Computed values

According to r2SCAN, LaCaSrSbO6 [Pc] has a Kurtz–Perry effective second-harmonic generation coefficient d_KP of 1.87 pm/V, a max. d_SHG (all polarizations parallel) of 2.61 pm/V and a Miller's ratio of 0.084 pm/V.
According to r2SCAN, the neutral v_Al defect in AlZn2AgSe4 [I-42m] (Al-rich) has a ΔE_f of 4.79 eV.
According to r²SCAN+U, VRb2F5 [P4/mmm] has a ⟨q_Bader⟩(Rb) of 0.92 e, a ⟨q_Bader⟩(V) of 2.09 e and a ⟨q_Bader⟩(F) of -0.79 e.
At the r2SCAN level, Al6Y2La [P6/mmm] shows an Al-site V_zz of 1.89 ×10²¹ V/m², an asymmetry parameter η of the Al EFG tensor of 0.46, a magnitude of C_Q(Al) of 6.70 MHz and a highest Al NQR frequency of 1.93 MHz.
At the r2SCAN level, NbLaSi [I4/mmm] shows an E_f of -0.57 eV atom⁻¹.
As measured, Fe3P (I-4) has a saturation moment per atom of 1.35 μB. At the r2SCAN level, schreibersite (triiron phosphide) shows a net spin moment of 1.74 μB/atom.
According to r2SCAN, Mg3Pd4In4 [Immm] has a spectral extent of optical hyperbolicity of 0.00 eV and a mean ε2 over 800–2500 nm (interband only, no Drude term) of 47.
At the r2SCAN level, Sc2Rh5BeB2 [P4/mbm] shows a magnitude of C_Q(Be) of 0.186 MHz, a highest Be NQR frequency of 0.093 MHz, a B-site V_zz of 0.14 ×10²¹ V/m², an asymmetry parameter η of the B EFG tensor of 0.35, a magnitude of C_Q(B) of 0.142 MHz and a highest B NQR frequency of 0.072 MHz.
At the r2SCAN level, K2BaGd2O5 [R3m] shows a compression modulus of 78 GPa.
At the PET-OMat-S (machine-learned potential) level, Cu7CdO8 [P3m1] (-1.5% biaxial strain in the (0001) plane) shows a mean atomic volume of 12.0 Å3/atom.
According to HSE06 + spin-orbit coupling, mobile electrons in KY(BH4)4 (potassium yttrium borohydride) [Cmcm] has a S at carrier concentration 1e+18 cm⁻³ and T = 300 K of -573 μV K⁻¹, a S at carrier concentration 1e+19 cm⁻³ and T = 300 K of -377 μV K⁻¹, a S at carrier concentration 1e+20 cm⁻³ and T = 300 K of -193 μV K⁻¹ and a S at carrier concentration 1e+21 cm⁻³ and T = 300 K of -59 μV K⁻¹.
According to r2SCAN, Pd2Au [Immm] has a ⟨q_Bader⟩(Pd) of 0.06 e and a ⟨q_Bader⟩(Au) of -0.11 e.
At the r2SCAN level, Ta2P [Pnnm] shows a shear modulus of elasticity of 118 GPa, a Young's modulus E of 304 GPa, a Poisson ratio of 0.28, a volumetric mass density of 13.8 g/cm^3, a hydrostatic bulk modulus of 233 GPa and a universal elastic anisotropy (A_U) of 0.22.
According to r²SCAN+rVV10, a-Si-Ca-Mg-B-O-N (cation ratio Si:Ca:Mg:B = 61:15:13:11, N/(N+O) = 0.45) (remark: a learned potential made the glass) has a speed of sound (longitudinal) of 7.25 km/s and a shear wave velocity of 4.05 km/s.
According to r²SCAN+rVV10, CH2N6O2 [P-1] has an elastic tensor component C44 of 8.6 GPa, an elastic tensor component C55 of 10.2 GPa, an elastic tensor component C66 of 11.0 GPa, an elastic tensor component C14 of 0.6 GPa, an elastic tensor component C15 of -3.8 GPa and an elastic tensor component C16 of 8.4 GPa.
According to HSE06+D3, YHTeSe [Pm] has a volumetric mass density of 4.455 g/cm^3, a ⟨d_NN⟩ of 2.246 Å, a lattice parameter a of 5.875 Å, a unit cell dimension b of 4.257 Å, a lattice parameter c of 8.838 Å and a conventional unit-cell parameter β of 91.29 degrees.
At the HSE06 level, Ti2V2CN3 [Cmmm] shows a minimum optical phonon frequency ω_min at the Γ point (imaginary modes negative) of 179.6 1/cm.
According to HSE06, the neutral Sn_Sb defect in SnAuSb [P3m1] (27-atom cell) (remark: doubtful) has a density of states N(E) averaged over approximately E_F ± 0.4 eV of 0.451 states/eV per atom.
At the r2SCAN level, the neutral v_Ba defect in Ir3Ba4O10 [P2_1/c] (site 4e at 0.08 0.14 0.54, Ba-rich) shows a ΔE_f of 6.13 eV.
According to r²SCAN+rVV10, PdSO3 [P21/m] has an effective mass of holes at an angle of 16° to [10−1] of 2.7 m₀, a hole eff. mass (b direction) of 3.7 m₀ and a m_h at 20° to the (100) plane normal of 4.8 m₀.
According to r²SCAN with HSE06 band edges, the F_O defect in BaSiP2O8 [C2/m] (site 4i at 0.32 0 0.88, in the growth that favours it most) (remark: further charges may be stable) has a charge-state +1 formation energy (E_F at the VB maximum) of -2.40 eV, a charge-state 0 formation energy (E_F at the VB maximum) of 2.52 eV and a charge-state -1 formation energy (E_F at the VB maximum) of 5.99 eV.
At the HSE06 level, CsRbLi2ZrSe4 [P2] shows a volumetric mass density of 3.713 g/cm^3, a ⟨d_NN⟩ of 2.814 Å, a lattice parameter a of 6.366 Å, a unit cell dimension b of 6.337 Å, a lattice parameter c of 7.682 Å and a conventional unit-cell parameter β of 112.7 degrees.
At the r²SCAN with HSE06 band edges level, La vacancy in pyrochlore La2Hf2O7 [Fd-3m] shows an E(3+/2+) - E_VBM of 0.43 eV, an E_CBM - E(3+/2+) of 5.55 eV, an E(2+/0) - E_VBM of 0.80 eV, an E_CBM - E(2+/0) of 5.19 eV, an E(2−/3−) - E_VBM of 1.11 eV and an E_CBM - E(2−/3−) of 4.87 eV.
According to r²SCAN+rVV10, Ba3WN3 [P63/m] has an E_f of -0.98 eV atom⁻¹.